Calculated properties

formula, symmetry, theory, Frohlich binding (hole) [meV], Frohlich binding (electron) [meV]
β-aluminum titanate, "Cmcm, No. 63", r²SCAN, 229, 360